Calculated properties

## AlInGa2P3As [Cm]
GFN1-xTB (tight binding) results
unit cell volume: 367.4 Å³
number of formula units Z: 2

## Cs2Cu2HfTe4 [C222]
HSE06 results
unit cell volume: 623.8 Å³
number of formula units Z: 2

## CrTa4ZrB6 [P2/m]
HSE12s results
unit cell volume: 141.1 Å³
number of formula units Z: 1
volume per atom: 11.76 Å³

## TaMoB2 [Amm2]
r2SCAN+SOC results
unit cell volume: 85.97 Å³
number of atoms in the cell: 8
volume per atom: 10.75 Å³

## CsNa2LaI6 [R3]
SevenNet-l3i5+D3(BJ) (machine-learned potential) results
unit cell volume (hexagonal axes, 30 atoms): 1301 Å³

## Mn2FeSn [F-43m]
PET-OMat-S (machine-learned potential) results
unit cell volume: 216.5 Å³
number of formula units Z: 4

## Sb3Se4 [C2/m]
r2SCAN+D3(BJ) results
remark: doubtful: the cell's symmetry or starting geometry may have kept it from a lower structure
unit cell volume (14 atoms): 374.6 Å³

## Cu3Fe3Sc5CrO15 [P31m]
r2SCAN+U+rVV10 results
unit cell volume: 315.9 Å³
number of atoms in the cell: 27

## AgZr3 [P-6m2]
EAM (force field) results
unit cell volume (Z = 1): 87.65 Å³

## Ta3TeI7 [P6_3mc]
SevenNet-0+D3(BJ) (machine-learned potential) results
unit cell volume (22 atoms): 688.9 Å³
volume per atom: 31.31 Å³

## Mn7SiO16 [Immm]
r2SCAN+U results
unit cell volume (48 atoms): 434.9 Å³

## Sr4BaZn [P4/mmm]
PBEsol results
unit cell volume (6 atoms): 266.1 Å³